{"formula": "cubic cadmium difluoride", "xc": "r²SCAN", "volume of the conventional unit cell (Z = 4) [Å³]": 156.4}
{"formula": "Tl2TeCl6", "sg": "Fm-3m", "xc": "r²SCAN", "volume of the conventional unit cell (36 atoms) [Å³]": 1046}
{"formula": "Li2Zn2AsP", "sg": "P-4m2", "xc": "RPBE", "volume of the conventional unit cell [Å³]": 104.4, "number of formula units Z": 1}
{"formula": "GaTi4O3", "sg": "P-3m1", "xc": "r²SCAN", "volume of the conventional unit cell (8 atoms) [Å³]": 103.8}
{"formula": "YAg3Se3", "sg": "P-1", "xc": "r2SCAN+rVV10", "volume of the conventional unit cell (14 atoms) [Å³]": 330.7, "volume per atom [Å³]": 23.62}
{"formula": "WRu3", "sg": "Pm-3m", "xc": "GGA-PBE", "volume of the conventional unit cell (4 atoms) [Å³]": 57.62}
{"formula": "SrGaF5", "sg": "Immm", "xc": "HSE", "volume of the conventional unit cell (Z = 2) [Å³]": 224.6}
{"formula": "Cu2CdGeSeSTe2", "sg": "Cm", "xc": "r²SCAN", "volume of the conventional unit cell [Å³]": 397.9, "number of atoms in the cell": 16, "volume per atom [Å³]": 24.87}
{"formula": "CsPbErBr6", "sg": "P312", "xc": "r2SCAN+rVV10", "volume of the conventional unit cell [Å³]": 370.5, "number of formula units Z": 1, "volume per atom [Å³]": 41.17}
{"formula": "BaSi5BO2N7", "sg": "P1", "xc": "r²SCAN", "volume of the conventional unit cell (Z = 1) [Å³]": 180.2}
{"formula": "Ba2B6O9(OH)4", "sg": "P21", "xc": "GGA-PBE", "volume of the conventional unit cell [Å³]": 514.5, "number of formula units Z": 2}
{"formula": "Pd3Pt3Al8", "sg": "P2/m", "xc": "r²SCAN", "volume of the conventional unit cell (14 atoms) [Å³]": 228.3}
{"formula": "NbSiC2", "sg": "P3m1", "xc": "GGA-PBEsol", "volume of the conventional unit cell (8 atoms) [Å³]": 96.82}
{"formula": "Zr7TiSi4", "sg": "Amm2", "xc": "GGA-PBEsol", "volume of the conventional unit cell [Å³]": 442.4, "number of formula units Z": 2, "volume per atom [Å³]": 18.43}
{"formula": "SrNi4Sn2", "sg": "I4/mcm", "xc": "r²SCAN", "volume of the conventional unit cell (Z = 4) [Å³]": 474.3, "volume per atom [Å³]": 16.94}
{"formula": "YbH2 (ytterbium(II) hydride)", "sg": "Pnma", "xc": "PET-OMat-S (machine-learned potential)", "volume of the conventional unit cell [Å³]": 123.5, "number of formula units Z": 4}